Simulation summary

| Crystal | Functional | Remark | Result |
|---|---|---|---|
| Bi-doped Cu9In4 (Bi on 8/16 In sites) | DFT-r2SCAN | it fails the test of stability | volume change relative to the constituent elements -7.76 %; energy of formation ΔE_f 0.104 eV/atom; E_hull (compound itself excluded from the hull) 0.12 eV/atom |
| Cu3Al co-doped with Ni (9 of 18 Cu sites) and Zn (1 of 6 Al sites) | DFT-r2SCAN | - | volume change relative to the constituent elements -5.94 %; energy of formation ΔE_f -0.293 eV/atom; E_hull (compound itself excluded from the hull) 0.036 eV/atom |
| Ag3Sn with Pb on 3 of 6 Sn sites | DFT-r2SCAN | - | volume change relative to the constituent elements -4.30 %; energy of formation ΔE_f 0.0264 eV/atom; E_hull (compound itself excluded from the hull) 0.033 eV/atom |
| Cu10Sb3 with Ag on 4 of 20 Cu sites | DFT-r2SCAN | it fails the test of stability | volume change relative to the constituent elements -7.06 %; energy of formation ΔE_f 0.0981 eV/atom; E_hull (compound itself excluded from the hull) 0.098 eV/atom |
| Cu7In3 co-doped with Ag (6 of 28 Cu sites) and Zn (2 of 12 In sites) | DFT-r2SCAN | - | volume change relative to the constituent elements -7.35 %; energy of formation ΔE_f -0.0220 eV/atom; E_hull (compound itself excluded from the hull) 0.024 eV/atom |
| solid PdPb2 | DFT-r2SCAN | - | volume change relative to the constituent elements -8.22 %; energy of formation ΔE_f -64.32 kJ/mol; E_hull (compound itself excluded from the hull) -17.79 kJ/mol; elastic modulus (E) 54.200 GPa; K 74.1 GPa; G 19.7 GPa |
| Ni2In with Pt on 3 of 16 Ni sites and Sn on 1 of 8 In sites | DFT-r2SCAN | - | volume change relative to the constituent elements -14.47 %; energy of formation ΔE_f -0.1612 eV/atom; E_hull (compound itself excluded from the hull) 0.1131 eV/atom |
| Cu3Sn with Pt on 6 of 30 Cu sites and Sb on 2 of 10 Sn sites | DFT-r2SCAN | it fails the test of stability | volume change relative to the constituent elements -9.77 %; energy of formation ΔE_f -0.117 eV/atom; E_hull (compound itself excluded from the hull) 0.11 eV/atom |
| Pd-doped Au5Sn (Pd on 4/20 Au sites) | DFT-r2SCAN | - | volume change relative to the constituent elements -4.76 %; energy of formation ΔE_f -0.139 eV/atom; E_hull (compound itself excluded from the hull) 0.053 eV/atom |
| Fe-doped Cu5Sn4 (Fe on 6/15 Cu sites) | DFT-r2SCAN | - | volume change relative to the constituent elements -7.14 %; energy of formation ΔE_f 0.00565 eV/atom; E_hull (compound itself excluded from the hull) 0.040 eV/atom |
| NiIn co-doped with Cu (6 of 12 Ni sites) and Zn (3 of 12 In sites) | DFT-r2SCAN | - | volume change relative to the constituent elements -2.26 %; energy of formation ΔE_f -0.127 eV/atom; E_hull (compound itself excluded from the hull) 0.039 eV/atom |
| Ni3Sn with Al on 2 of 6 Sn sites | DFT-r2SCAN | - | volume change relative to the constituent elements -13.0 %; energy of formation ΔE_f -0.229 eV/atom; E_hull (compound itself excluded from the hull) 0.024 eV/atom |